First-principles data

[r2SCAN-L] CaAu₅Ge₂ [Immm, no. 71]: near-Fermi-level density of states (DOS, window half-width ≈ 0.4 eV) = 0.326 states/eV per atom
[DFT-r2SCAN] Y₃Mg₃PdGe₂ [P6̄2m, no. 189]: color coordinate L* = 75, a* coordinate in CIELAB color space = 2, CIE b* = -4, C* (CIELAB color) = 4